Simulation summary

| crystal | symmetry | functional | remark | net magnetic moment [μB per formula unit] |
|---|---|---|---|---|
| triclinic Ti₄MnNiZnMgO₁₂ | P1 | r2SCAN+U | - | 0.00 |
| Ni4Cu3 | I4/mmm | r2SCAN | the magnetic order is undecided | 0.00 |
| tetragonal Al₈CoZn₃O₁₆ | P-4m2 | r2SCAN+U | - | 0.00 |
| monoclinic BiY₃Te₃ | P2₁/m | r2SCAN+rVV10 | - | 0.00 |
| hexagonal FeMnIn₂O₆ | P-6m2 | PBEsol | other calculations of this phase find no net moment | 8.56 |
| orthorhombic LiClO₄ | Pnma | HSE06 | - | 0.00 |
| orthorhombic BiGa₂MnO₈ | Cmmm | r2SCAN+rVV10 | another spin order may be lower | 2.00 |
| monoclinic Ag₂Mg₃La₂ | C2/m | r2SCAN | - | 0.37 |
| BaRhSO6 | P312 | HSEsol | another spin order may be lower | 1.00 |
| TiV3O8 | P2/m | revPBE | another spin order may be lower | 3.0 |
| orthorhombic ZnBaSb₂ | Imm2 | r2SCAN | - | 0.00 |
| trigonal Mo₇Se₈ | P3₁ | r2SCAN | the magnetic order is undecided | 2.00 |
| orthorhombic SnZnNiO₄ | Imma | PBE+U | - | 0.00 |
| trigonal RuSrTeO₆ | P312 | BEEF-vdW | other calculations of this phase find no net moment | 2.00 |
| orthorhombic CdCsP | Cmce | r2SCAN+rVV10 | - | 0.00 |
| Tl3VCl7 | Cm | r2SCAN+U+rVV10 | - | 1.00 |